Q: What does rSCAN give for rock-salt VC in Fm-3m?
A: The cell volume is 71.37 Å³ and the number of formula units Z is 4.

Q: What does DFT-PBEsol give for lanthanum(III) hydride (LaH3) in No. 194?
A: The cell volume (Z = 2) is 95.15 Å³.

Q: What does DFT-PBEsol give for intermetallic SnAu5 in No. 216?
A: The cell volume (Z = 4) is 459.5 Å³.

Q: What does r2SCAN+U give for lead copper vanadium oxide (PbCuV2O8) in No. 12?
A: The cell volume is 312.0 Å³, the number of formula units Z is 2 and the volume per atom is 13.00 Å³.

Q: What does rigid-ion Morse (force field) give for titanium orthosilicate (TiSiO4) in No. 164?
A: The cell volume is 239.9 Å³ and the number of formula units Z is 2.

Task: estimate the GFN1-xTB (tight binding) result for MoSSe in No. 8 (remark: doubtful: it relaxed to a cell whose proportions differ from the given one's by over 8%).
Answer: cell volume (Z = 6) 339.0 Å³

Task: estimate the r2SCAN+rVV10 result for intermetallic CuRh4Ti5 in No. 123.
Answer: cell volume 145.2 Å³, number of atoms in the cell 10 and volume per atom 14.52 Å³

Task: estimate the rev-vdW-DF2 result for tungsten tin selenide (WSn3Se8) in No. 164.
Answer: cell volume 306.7 Å³ and number of formula units Z 1

Task: estimate the DFT-HSE06 result for yttrium gallium zinc nitride (Y3Ga3Zn2N2) in No. 166.
Answer: cell volume (hexagonal axes) 1165 Å³ and number of formula units Z 6

Task: estimate the DFT (LDA) result for RbCa2BO3Br2 in R32.
Answer: cell volume (hexagonal axes, Z = 3) 750.3 Å³ and volume per atom 27.79 Å³

Task: estimate the r2SCAN+U result for potassium chromium sulfide (KCr22S36) in No. 2.
Answer: cell volume (59 atoms) 1195 Å³

Q: What does DFT-PBEsol give for barium cobalt oxide (BaCo2O3) in No. 65?
A: The cell volume (12 atoms) is 171.0 Å³ and the volume per atom is 14.25 Å³.

Task: estimate the optB86b-vdW result for lead platinum iodide (PbPtI6) in No. 148.
Answer: cell volume (hexagonal axes) 885.6 Å³ and number of formula units Z 3

Q: What does r2SCAN+rVV10 give for niobium(IV) oxide (NbO2) in No. 139?
A: The cell volume is 324.7 Å³ and the number of atoms in the cell is 24.

Task: estimate the r2SCAN+rVV10 result for CsSnAsSe4 in No. 2.
Answer: cell volume (Z = 2) 451.9 Å³

Task: estimate the DFT (LDA) result for Si7C in P-43m.
Answer: cell volume (Z = 1) 134.0 Å³